First-principles data

| Formula | Space group | Functional | Result |
|---|---|---|---|
| BaAuZn | P-6m2 | DFT (r2SCAN) | unscreened Drude ħω_p 4.79 eV; lowest bare plasma energy over all polarisations 4.00 eV; first (lowest) plasmon energy 3.88 eV; transparency window width above the plasmon energy 0.00 eV; −Re(ε)/Im(ε) at a wavelength of 633 nm 0.41; percentage of solar radiation absorbed by an opaque slab 35 % |
| Ba3Ru2O7 | I4/mmm | DFT (r2SCAN) | unscreened Drude ħω_p 2.73 eV; lowest bare plasma energy over all polarisations 0.18 eV; first (lowest) plasmon energy 1.42 eV; transparency window width above the plasmon energy 0.85 eV; percentage of solar radiation absorbed by an opaque slab 67 %; visible transmittance T_vis at a film thickness of 10 nm 86 % |
| CaFe2Si2B | P4/mmm | DFT (r2SCAN) | unscreened Drude ħω_p 2.90 eV; lowest bare plasma energy over all polarisations 1.52 eV; first (lowest) plasmon energy 17.49 eV; percentage of solar radiation absorbed by an opaque slab 52 %; visible transmittance T_vis at a film thickness of 10 nm 34 %; hyperbolic window width 0.00 eV |
| LaCu2 | I41/amd | DFT (r2SCAN) | unscreened Drude ħω_p 4.01 eV; lowest bare plasma energy over all polarisations 3.91 eV; first (lowest) plasmon energy 11.69 eV; −Re(ε)/Im(ε) at a wavelength of 633 nm 0.86; percentage of solar radiation absorbed by an opaque slab 35 %; visible transmittance T_vis at a film thickness of 10 nm 38 % |
| Y5RhZn4 | P4/mmm | DFT (r2SCAN) | unscreened Drude ħω_p 4.09 eV; lowest bare plasma energy over all polarisations 3.21 eV; first (lowest) plasmon energy 12.68 eV; −Re(ε)/Im(ε) at a wavelength of 633 nm 0.05; percentage of solar radiation absorbed by an opaque slab 46 %; visible transmittance T_vis at a film thickness of 10 nm 32 % |
| ScHfAu4 | P4/mmm | DFT (r2SCAN) | unscreened Drude ħω_p 3.60 eV; lowest bare plasma energy over all polarisations 1.50 eV; first (lowest) plasmon energy 10.90 eV; percentage of solar radiation absorbed by an opaque slab 51 %; visible transmittance T_vis at a film thickness of 10 nm 21 %; hyperbolic window width 0.33 eV |
| TiFe4Al8 | I4/mmm | DFT (r2SCAN) | unscreened Drude ħω_p 3.57 eV; lowest bare plasma energy over all polarisations 2.74 eV; first (lowest) plasmon energy 18.36 eV; percentage of solar radiation absorbed by an opaque slab 45 %; visible transmittance T_vis at a film thickness of 10 nm 29 %; hyperbolic window width 0.00 eV |
| LuNiC2 | Amm2 | DFT (r2SCAN) | unscreened Drude ħω_p 3.39 eV; lowest bare plasma energy over all polarisations 1.88 eV; first (lowest) plasmon energy 17.69 eV; onset of interband transitions 0.51 eV; percentage of solar radiation absorbed by an opaque slab 57 %; visible transmittance T_vis at a film thickness of 10 nm 31 % |
| PdTeSe | P3m1 | r2SCAN+rVV10 | unscreened Drude ħω_p 5.04 eV; lowest bare plasma energy over all polarisations 4.66 eV; first (lowest) plasmon energy 19.38 eV; −Re(ε)/Im(ε) at a wavelength of 633 nm 0.81; percentage of solar radiation absorbed by an opaque slab 28 %; visible transmittance T_vis at a film thickness of 10 nm 19 % |
| Mg6Pd2Zn | P-3m1 | DFT (r2SCAN) | unscreened Drude ħω_p 6.38 eV; lowest bare plasma energy over all polarisations 5.33 eV; first (lowest) plasmon energy 12.18 eV; −Re(ε)/Im(ε) at a wavelength of 633 nm 0.87; percentage of solar radiation absorbed by an opaque slab 24 %; visible transmittance T_vis at a film thickness of 10 nm 24 % |
| ScTa2Pt9 | P4/mmm | DFT (r2SCAN) | unscreened Drude ħω_p 2.45 eV; lowest bare plasma energy over all polarisations 1.77 eV; percentage of solar radiation absorbed by an opaque slab 45 %; visible transmittance T_vis at a film thickness of 10 nm 13 %; hyperbolic window width 0.00 eV; mean imaginary dielectric constant ε₂ due to interband transitions at wavelengths of 800 to 2500 nm 23 |
| Sc2Pd3Ag4 | C2/m | DFT (r2SCAN) | unscreened Drude ħω_p 4.36 eV; lowest bare plasma energy over all polarisations 4.18 eV; first (lowest) plasmon energy 9.16 eV; percentage of solar radiation absorbed by an opaque slab 45 %; visible transmittance T_vis at a film thickness of 10 nm 29 %; hyperbolic window width 0.00 eV |
| Sr2MgZn7 | P-4m2 | DFT (r2SCAN) | unscreened Drude ħω_p 5.73 eV; lowest bare plasma energy over all polarisations 4.88 eV; first (lowest) plasmon energy 10.93 eV; −Re(ε)/Im(ε) at a wavelength of 633 nm 1.4; percentage of solar radiation absorbed by an opaque slab 26 %; visible transmittance T_vis at a film thickness of 10 nm 37 % |
| La2SnBi | Cmcm | r2SCAN+rVV10 | unscreened Drude ħω_p 2.00 eV; lowest bare plasma energy over all polarisations 1.60 eV; first (lowest) plasmon energy 12.43 eV; percentage of solar radiation absorbed by an opaque slab 57 %; visible transmittance T_vis at a film thickness of 10 nm 33 %; hyperbolic window width 0.00 eV |
| CoBe2 | Cmcm | DFT (r2SCAN) | unscreened Drude ħω_p 4.90 eV; lowest bare plasma energy over all polarisations 3.82 eV; first (lowest) plasmon energy 22.56 eV; percentage of solar radiation absorbed by an opaque slab 44 %; visible transmittance T_vis at a film thickness of 10 nm 24 %; hyperbolic window width 0.00 eV |
| Ta2IrPd | P4/mmm | DFT (r2SCAN) | unscreened Drude ħω_p 6.34 eV; lowest bare plasma energy over all polarisations 5.43 eV; first (lowest) plasmon energy 14.65 eV; −Re(ε)/Im(ε) at a wavelength of 633 nm 0.11; percentage of solar radiation absorbed by an opaque slab 38 %; visible transmittance T_vis at a film thickness of 10 nm 19 % |
| SrCu2P4 | I4/mmm | DFT (r2SCAN) | unscreened Drude ħω_p 2.68 eV; lowest bare plasma energy over all polarisations 2.16 eV; first (lowest) plasmon energy 15.39 eV; percentage of solar radiation absorbed by an opaque slab 61 %; visible transmittance T_vis at a film thickness of 10 nm 51 %; hyperbolic window width 0.00 eV |
| Ti4CuGa5 | P4/m | DFT (r2SCAN) | unscreened Drude ħω_p 3.07 eV; lowest bare plasma energy over all polarisations 3.00 eV; first (lowest) plasmon energy 15.80 eV; percentage of solar radiation absorbed by an opaque slab 45 %; visible transmittance T_vis at a film thickness of 10 nm 24 %; hyperbolic window width 0.00 eV |
| Ca2LaRu | Cmcm | r2SCAN+rVV10 | unscreened Drude ħω_p 2.65 eV; lowest bare plasma energy over all polarisations 2.33 eV; first (lowest) plasmon energy 10.84 eV; −Re(ε)/Im(ε) at a wavelength of 633 nm 0.09; percentage of solar radiation absorbed by an opaque slab 45 %; visible transmittance T_vis at a film thickness of 10 nm 30 % |
| K3Cu2Br7 | I4/mmm | r2SCAN+U+rVV10 | unscreened Drude ħω_p 2.31 eV; lowest bare plasma energy over all polarisations 0.37 eV; first (lowest) plasmon energy 1.64 eV; transparency window width above the plasmon energy 0.00 eV; percentage of solar radiation absorbed by an opaque slab 69 %; visible transmittance T_vis at a film thickness of 10 nm 89 % |
| CrMnIrAl | F-43m | DFT (r2SCAN) | unscreened Drude ħω_p 3.81 eV; first (lowest) plasmon energy 19.39 eV; percentage of solar radiation absorbed by an opaque slab 51 %; visible transmittance T_vis at a film thickness of 10 nm 23 %; mean imaginary dielectric constant ε₂ due to interband transitions at wavelengths of 800 to 2500 nm 15 |
| Ni3Ir | C2/m | DFT (r2SCAN) | unscreened Drude ħω_p 5.46 eV; lowest bare plasma energy over all polarisations 3.82 eV; −Re(ε)/Im(ε) at a wavelength of 633 nm 0.55; percentage of solar radiation absorbed by an opaque slab 27 %; visible transmittance T_vis at a film thickness of 10 nm 15 %; mean imaginary dielectric constant ε₂ due to interband transitions at wavelengths of 800 to 2500 nm 70 |
| Sc3Ir3Ge2B | P-62m | DFT (r2SCAN) | unscreened Drude ħω_p 4.91 eV; lowest bare plasma energy over all polarisations 1.72 eV; first (lowest) plasmon energy 18.37 eV; onset of interband transitions 0.39 eV; percentage of solar radiation absorbed by an opaque slab 43 %; visible transmittance T_vis at a film thickness of 10 nm 27 % |
| LiPuN2 | I41/amd | DFT (r2SCAN) | unscreened Drude ħω_p 1.02 eV; first (lowest) plasmon energy 11.44 eV; percentage of solar radiation absorbed by an opaque slab 69 %; visible transmittance T_vis at a film thickness of 10 nm 55 %; hyperbolic window width 0.00 eV; mean imaginary dielectric constant ε₂ due to interband transitions at wavelengths of 800 to 2500 nm 10 |